DFT results

Q: What does HSE give for Cr2BiNaO8 in I-4m2?
A: The theoretical band gap E_g is 3.58 eV.

Task: estimate the r²SCAN result for Ca2InO3Cl in P4/nmm.
Answer: calculated density 4.109 g/cm3, mean nearest-neighbour (NN) spacing 2.256 Å, unit-cell parameter a 4.064 Å, unit-cell parameter c 13.62 Å and average first-shell bond length around the Ca site 2.403 Å

Task: estimate the r²SCAN result for a neutral Fe vacancy (V_Fe) in Ni3FeNb2 in P63/mmc (Fe-rich growth conditions).
Answer: energy of formation with atoms fixed at their unrelaxed positions 2.34 eV and ΔM_net -6.5 Bohr magnetons

Q: What does r2SCAN-L give for Al4CoNi in P2/m?
A: The volume per atom is 12.7 A^3/atom.